Computed values

Calculations on Pt₂Lu (Fd3̄m) with r²SCAN yield a conventional cell volume (24 atoms) of 434.4 Å³.
Calculations on dicalcium ruthenate (P2₁/c) with r²SCAN yield a conventional cell volume (14 atoms) of 175.7 Å³ and a volume per atom of 12.55 Å³.
Calculations on Mg₃CaC₆ (Pm) with Hartree-Fock yield a conventional cell volume (10 atoms) of 143.1 Å³.
Calculations on Ba2LuBiO6 (C2/m) with MACE-MPA-0 (machine-learned potential) yield a conventional cell volume of 318.6 Å³, a number of formula units Z of 2 and a volume per atom of 15.93 Å³.
With GFN1-xTB (tight binding), we obtain for SiGe (R3̄m) a conventional cell volume (hexagonal axes, 12 atoms) of 276.5 Å³ and a volume per atom of 23.04 Å³.
Calculations on Fr₂HCl (R3̄m) with HSE06 yield a conventional cell volume (hexagonal axes, Z = 3) of 490.5 Å³.
Calculations on Pt₂B (R3m) with r²SCAN yield a conventional cell volume (hexagonal axes) of 114.9 Å³ and a number of atoms in the cell of 9.
With r²SCAN, we obtain for AuAg₂Na₃S₃ (Cmcm) a conventional cell volume (36 atoms) of 999.0 Å³.
Calculations on Co3GeSi2 (P21) with GGA-PBEsol yield a conventional cell volume of 264.0 Å³, a number of formula units Z of 4 and a volume per atom of 11.00 Å³.
With r²SCAN, we obtain for Sn6PbSi3 (Cm) a conventional cell volume of 613.2 Å³ and a number of formula units Z of 2.
Calculations on beta-hafnium molybdate (C2/c) with PET-OMat-S (machine-learned potential) yield a conventional cell volume of 586.0 Å³ and a number of formula units Z of 4.
With r²SCAN, we obtain for Y₅C (R3̄m) a conventional cell volume (hexagonal axes) of 2045 Å³, a number of atoms in the cell of 72 and a volume per atom of 28.40 Å³.
Calculations on cadmium orthostannate (C2/m) with GGA-PBEsol yield a conventional cell volume of 187.3 Å³ and a number of formula units Z of 2.
With HSE06, we obtain for GaAl₃As₂Sb₂ (C2) a conventional cell volume of 414.6 Å³ and a number of atoms in the cell of 16.
With GGA-PBEsol, we obtain for Ru3CN2 (Amm2) a conventional cell volume of 123.7 Å³ and a number of atoms in the cell of 12.
With r²SCAN, we obtain for CdMgSe₂ (Cm) a conventional cell volume of 440.2 Å³, a number of atoms in the cell of 16 and a volume per atom of 27.52 Å³.
Calculations on Bi₃Hg₃CaNa₂ (P6₃/mcm) with r²SCAN yield a conventional cell volume of 557.1 Å³ and a number of formula units Z of 2.
With r²SCAN, we obtain for Pr9In3N2 (P-3m1) a conventional cell volume (14 atoms) of 395.2 Å³ and a volume per atom of 28.23 Å³.
With r²SCAN, we obtain for CsIrO4 (C2/c) a conventional cell volume of 506.2 Å³, a number of formula units Z of 4 and a volume per atom of 21.09 Å³.
With SCAN+rVV10, we obtain for Cd3HgZn2Te6 (P3m1) a conventional cell volume (12 atoms) of 385.6 Å³ and a volume per atom of 32.14 Å³.
Calculations on BaAu10Pb (I41/amd) with r²SCAN yield a conventional cell volume (Z = 4) of 1014 Å³.
With MS-PBEl, we obtain for Al₂Pt₃Ca (P6/mmm) a conventional cell volume of 105.5 Å³ and a number of formula units Z of 1.
Calculations on MgZn2 (C2/c) with GGA-PBEsol yield a conventional cell volume of 191.6 Å³ and a number of formula units Z of 4.
Calculations on GaAgPt₂ (P4/mmm) with HISS+SOC yield a conventional cell volume (4 atoms) of 61.10 Å³.